{"formula": "WC-type tantalum(IV) carbide", "xc": "PBEsol", "conventional cell volume [Å³]": 22.62, "number of formula units Z": 1}
{"formula": "rock salt indium mononitride", "sg": "Fm-3m", "xc": "revPBE+D3(BJ)", "conventional cell volume (Z = 4) [Å³]": 101.6}
{"formula": "HfTiN", "sg": "P2/m", "xc": "r2SCAN", "conventional cell volume (6 atoms) [Å³]": 83.61}
{"formula": "LiNbSO", "sg": "Pmm2", "xc": "PBE", "conventional cell volume (4 atoms) [Å³]": 61.53, "volume per atom [Å³]": 15.38}
{"formula": "Ta3AlC2", "sg": "P63/mmc", "xc": "PET-OMAD-S (machine-learned potential)", "conventional cell volume (12 atoms) [Å³]": 156.9}
{"formula": "calcite-type scandium orthoborate", "sg": "R-3c", "xc": "HSE06", "conventional cell volume (hexagonal axes) [Å³]": 300.3, "number of atoms in the cell": 30, "volume per atom [Å³]": 10.01}
{"formula": "RaCu2O2", "sg": "I41/amd", "xc": "r2SCAN", "conventional cell volume [Å³]": 349.2, "number of atoms in the cell": 20, "volume per atom [Å³]": 17.46}
{"formula": "Rb2NaBiF6", "sg": "Fm-3m", "xc": "r2SCAN+rVV10", "conventional cell volume [Å³]": 708.8, "number of atoms in the cell": 40, "volume per atom [Å³]": 17.72}